Calculations on the (001) surface of IrPTe (P21/c) (6.0 Å film) with r2SCAN yield a nearest-neighbor distance averaged over all atoms of 2.366 angstrom, a slab thickness between the outermost nuclei of 4.328 angstrom and a shortest interatomic distance of 2.245 angstrom. Calculations on cubic AgNi4Mg (F-43m, no. 216) with r2SCAN yield a L* (CIELAB colour) of 81, an a* coordinate in CIELAB color space of 3, a CIELAB b* of 5 and a metric chroma C*ab of 5. With r2SCAN, we obtain for tetragonal ZnCoGe (P4/nmm, no. 129) a modulus of rigidity of 60.6 GPa, an E of 158 GPa, a Poisson's ratio σ of 0.30, a ρ of 7.96 g cm⁻³, a bulk modulus B of 133 GPa and an A^U of 0.46. Calculations on In incorporated on the Ag sublattice in tetragonal Zn2Ag2Ca (I4/mmm, no. 139) (1-in-10 replacement) with PET-OMAD-S (machine-learned potential) yield an energy of substitution of -0.2 eV. Calculations on holes in RbNaMgP2O7 (Cmc21) with HSE06 + spin-orbit coupling yield a Seebeck coefficient α for a doping density of 1e+18/cm³ at 900 K of 797 μV/K, a Seebeck coefficient α for a doping density of 1e+19/cm³ at 900 K of 599 μV/K, a Seebeck coefficient α for a doping density of 1e+20/cm³ at 900 K of 400 μV/K and a Seebeck coefficient α for a doping density of 1e+21/cm³ at 900 K of 198 μV/K. Calculations on triclinic C6H4AgN5 (P-1, no. 2) with r2SCAN+rVV10 yield a Vzz(Ag) of 10.4 ×10²¹ V/m² and a ηQ(Ag) of 0.66. Calculations on Pd8Sn2Bi (Immm) with r2SCAN yield a first-neighbor distance r(Pd–Sn) of 2.68 angstrom, a dNN(Pd–Pd) of 2.81 angstrom and a first-neighbor distance r(Pd–Bi) of 2.82 angstrom. With r2SCAN + spin-orbit coupling, we obtain for electrons in NaBrO2·3H2O (P-1) a peak thermoelectric power factor per relaxation time at room temperature of 13 ×10¹⁰ W/(m K² s), a peak thermoelectric power factor per relaxation time at 600 K of 27 ×10¹⁰ W/(m K² s) and a peak thermoelectric power factor per relaxation time at 900 K of 39 ×10¹⁰ W/(m K² s). Calculations on Fm-3m SnTe(100) on I41/amd TbVO4(110) with r2SCAN+rVV10 yield a work of separation per unit area of 0.422 J/m2, a smallest cross-interface atomic separation of 2.30 angstrom and an interfacial dipole shift of -0.682 eV. Calculations on Rb3HfF7 (Cm) with r2SCAN yield a first-neighbor distance r(Hf–F) of 2.06 angstrom and a first-neighbor distance r(Rb–F) of 2.72 angstrom. With r2SCAN+rVV10 with HSE06 band edges, we obtain for Na(110) on top of SrF2(111) a Schottky barrier height for electrons of 1.64 eV. Calculations on O in an interstitial position in orthorhombic Cu3Ni2La3 (Cmcm, no. 63) with r2SCAN yield an E_bind (single O interstitial) of 4.88 eV, a volume occupied by a single inserted O atom of 2.3 Å³ and an O-induced change in net cell magnetic moment (one atom added) of 0.00 μ_B. With r2SCAN with HSE06 band edges, we obtain for a vacancy on the Te sublattice in monoclinic AgTeO3 (P2_1/m, no. 11) (2e site (0.52, 0.25, 0.68)) an unpaired electron number in the q = -3 state of 1 and an unpaired electron number in the q = -4 state of 0.00. With r2SCAN+rVV10 shifted to the HSE06 gap, we obtain for orthorhombic HgLiCsS2 (Cmme, no. 67) an absorption threshold for vertical transitions at α = 1 μm⁻¹ of 3.83 eV, a calculated absorption onset relative to the band gap of 0.34 eV, an absorption threshold for vertical transitions at α = 10 μm⁻¹ of 4.06 eV, a direct absorption coefficient at 589 nm of 0.00 per μm and a η_max of an ideal 0.5 μm thick solar cell (direct transitions only) of 0.3 %. With r2SCAN, we obtain for trigonal Os2Rb3CsO8 (P-3m1, no. 164) an effective mass of conduction electrons within the a–b plane of 11 m_0 and a conduction-band effective mass along c of 23 m_0. Calculations on rhombohedral Nb4Na2O11 (R3c, no. 161) with r2SCANh, of the electrons alone, at long wavelengths yield a birefringence magnitude of 0.023 and a refraction index of 2.239.